compound & space group & case & theory & remark & energy of the pair relative to the two isolated defects [eV] \\
\hline
Mg3Nb2O7F & #8 & dopants far apart & r2SCAN meta-GGA & doubtful: it includes the strain energy of another functional's geometry & -0.015 \\